Computed values

1. ZrCu₂TeSeS (C2/m, monoclinic): DFT-r2SCAN vibrational Helmholtz energy A_vib at 50 K 29 meV/atom, vibrational Helmholtz energy A_vib at 100 K 24 meV/atom, vibrational Helmholtz energy A_vib at 200 K 3 meV/atom, vibrational Helmholtz energy A_vib at 298 K -29 meV/atom, vibrational Helmholtz energy A_vib at 600 K -170 meV/atom, vibrational Helmholtz energy A_vib at 1000 K -416 meV/atom